Computed values

r²SCAN predicts that YAgGe2S6 (C2/c) has a mass per unit volume of 3.84 g/cc.
GGA-PBEsol gives FeRh2In (P4/mmm) (P4/mmm order with 67% unlike pairs) a mass per unit volume of 10.65 g/cc and a mean distance to the closest neighbouring atom of 2.672 angstrom.
r²SCAN gives NaU3O8 (P-62m) a mass per unit volume of 8.29 g/cc, a signed distance to the hull of all other phases (positive above) of 18 meV per atom and a cohesive energy of 6.70 eV/atom.
r2SCAN+rVV10 gives SrSn2 (P-3m1) a mass per unit volume of 5.53 g/cc, a signed distance to the hull of all other phases (positive above) of 8 meV per atom, a cohesive energy of 3.58 eV/atom and a density of states at the Fermi level of 0.09 per eV per atom.
r2SCAN+rVV10 gives CuPdTe3 (P-3m1) a mass per unit volume of 7.55 g/cc, a signed distance to the hull of all other phases (positive above) of 3 meV per atom, a cohesive energy of 3.45 eV/atom and a density of states at the Fermi level of 0.42 per eV per atom.
r²SCAN gives La5AuTe4 (I4/m) a mass per unit volume of 6.93 g/cc, a signed distance to the hull of all other phases (positive above) of 3 meV per atom, a cohesive energy of 4.86 eV/atom and a density of states at the Fermi level of 0.42 per eV per atom.
r²SCAN gives Sr3Ca3Ru4O14 (P1) a mass per unit volume of 5.55 g/cc, a signed distance to the hull of all other phases (positive above) of 20 meV per atom, a cohesive energy of 5.43 eV/atom and a density of states at the Fermi level of 0.19 per eV per atom.
r2SCAN+rVV10 predicts that amorphous Si0.54La0.28P0.18O1.95 (remark: a learned potential made the glass) has a mass density ρm of 3.561 g/cc, an E of 56.724 GPa, an average coordination number of the cations of 4.837, a bond length (mean) of 1.975 angstrom and a formation energy E_f of -3.116 eV/atom.